Calculated properties

SnSi2Ge3 in P3m1 was studied in PBEsol (remark: without LO-TO splitting), where its maximum zone-center phonon frequency (no LO-TO splitting) equals 382 cm⁻¹.
Within r2SCAN+rVV10, P63/m Ba4Ta2O9(10-10) on F-43m InP(110) is found to have a separation work of 0.683 J/m^2, a d_min (film–substrate) of 2.15 angstrom and an interfacial dipole energy of -2.11 eV.